DFT results

PET-OMat, harmonic, at constant volume, on a structure that the potential relaxed and DFT didn't run on Ru₂WO₆ [#150] finished: lattice specific heat C_v at 298 K (harmonic phonons, ML potential) = 165.6 J/(mol K)
PET-MAD, harmonic, at constant volume, on a structure that the potential relaxed and DFT didn't run on Ca2ZrO3 [Pm] finished: lattice specific heat C_v at 298 K (harmonic phonons, ML potential) = 125.4 J/(mol K)
a learned potential, harmonic, at constant volume, without any electrons' part, on a structure that the potential relaxed and DFT didn't run on Ba4SI3 [R-3m] finished: lattice specific heat C_v at 298 K (harmonic phonons, ML potential) = 195.2 J/(mol K)
PET-MAD, harmonic, at constant volume, on a structure that the potential relaxed and DFT didn't run on Al₂MoO₅ [#14] finished: lattice specific heat C_v at 298 K (harmonic phonons, ML potential) = 138.4 J/(mol K)
PET-MAD, harmonic, at constant volume, on a structure that the potential relaxed and DFT didn't run on Zn₂Au₂O₃ [#14] finished: lattice specific heat C_v at 298 K (harmonic phonons, ML potential) = 144.9 J/(mol K)
a learned potential, harmonic, at constant volume, without any electrons' part, on a structure that the potential relaxed and DFT didn't run on Sc3S4 [I4/mmm] finished: lattice specific heat C_v at 298 K (harmonic phonons, ML potential) = 155.4 J/(mol K)
PET-MAD, harmonic, at constant volume, on a structure that the potential relaxed and DFT didn't run on HfTi₂N₄ [#12] finished: lattice specific heat C_v at 298 K (harmonic phonons, ML potential) = 122.5 J/(mol K)
a learned potential, harmonic, at constant volume, without any electrons' part, on a structure that the potential relaxed and DFT didn't run on LaAgZnAs₂ [#156] finished: lattice specific heat C_v at 298 K (harmonic phonons, ML potential) = 120.0 J/(mol K)
a learned potential, harmonic, at constant volume, without any electrons' part, on a structure that the potential relaxed and DFT didn't run on Ag₂CdSnTe₄ [#121] finished: lattice specific heat C_v at 298 K (harmonic phonons, ML potential) = 194.4 J/(mol K)
a learned potential, harmonic, at constant volume, without any electrons' part, on a structure that the potential relaxed and DFT didn't run on Ti4Nb2GaAlH2 [C2] finished: lattice specific heat C_v at 298 K (harmonic phonons, ML potential) = 188 J/(mol K)
PET-MAD, harmonic, at constant volume, on a structure that the potential relaxed and DFT didn't run on Ru₃Au₅ [#59] finished: lattice specific heat C_v at 298 K (harmonic phonons, ML potential) = 192.8 J/(mol K)
PET-MAD, harmonic, at constant volume, on a structure that the potential relaxed and DFT didn't run on RhSiSe3Cl [C2/m] finished: lattice specific heat C_v at 298 K (harmonic phonons, ML potential) = 135.6 J/(mol K)
a learned potential, harmonic, at constant volume, without any electrons' part, on a structure that the potential relaxed and DFT didn't run on Ba₁₅Sr₇GdCrAs₁₆ [#1] finished: lattice specific heat C_v at 298 K (harmonic phonons, ML potential) = 972 J/(mol K)
PET-MAD, harmonic, at constant volume, on a structure that the potential relaxed and DFT didn't run on Sc₂SbTe₅ [#12] finished: lattice specific heat C_v at 298 K (harmonic phonons, ML potential) = 193.6 J/(mol K)
a learned potential, harmonic, at constant volume, without any electrons' part, on a structure that the potential relaxed and DFT didn't run on Sm₃Rh₃Al [#63] finished: lattice specific heat C_v at 298 K (harmonic phonons, ML potential) = 168.0 J/(mol K)
PET-MAD, harmonic, at constant volume, on a structure that the potential relaxed and DFT didn't run on InGa2 [R-3m] finished: lattice specific heat C_v at 298 K (harmonic phonons, ML potential) = 72.9 J/(mol K)
PET-MAD, harmonic, at constant volume, on a structure that the potential relaxed and DFT didn't run on Ge₂Te [#63] finished: lattice specific heat C_v at 298 K (harmonic phonons, ML potential) = 70.8 J/(mol K)
PET-MAD, harmonic, at constant volume, on a structure that the potential relaxed and DFT didn't run on Mo5Si2 [C2/c] finished: lattice specific heat C_v at 298 K (harmonic phonons, ML potential) = 156.8 J/(mol K)
a learned potential, harmonic, at constant volume, on a structure that the potential relaxed and DFT didn't run on Rb₁₁Ag₃O₅ [#160] finished: lattice specific heat C_v at 298 K (harmonic phonons, ML potential) = 458 J/(mol K)
PET-MAD, harmonic, at constant volume, on a structure that the potential relaxed and DFT didn't run on Ba₃Y₂P₄ [#11] finished: lattice specific heat C_v at 298 K (harmonic phonons, ML potential) = 213.3 J/(mol K)
a learned potential, harmonic, at constant volume, on a structure that the potential relaxed and DFT didn't run on POF₇ [#1] finished: lattice specific heat C_v at 298 K (harmonic phonons, ML potential) = 160.2 J/(mol K)
a learned potential, harmonic, at constant volume, without any electrons' part, on a structure that the potential relaxed and DFT didn't run on Hf6NiSb2 [P-62m] finished: lattice specific heat C_v at 298 K (harmonic phonons, ML potential) = 216.0 J/(mol K)
PET-OMat, harmonic, at constant volume, on a structure that the potential relaxed and DFT didn't run on ZnMn₂SiS₅ [#35] finished: lattice specific heat C_v at 298 K (harmonic phonons, ML potential) = 198.9 J/(mol K)
PET-MAD, harmonic, at constant volume, on a structure that the potential relaxed and DFT didn't run on NiAlAsSe [#156] finished: lattice specific heat C_v at 298 K (harmonic phonons, ML potential) = 91.2 J/(mol K)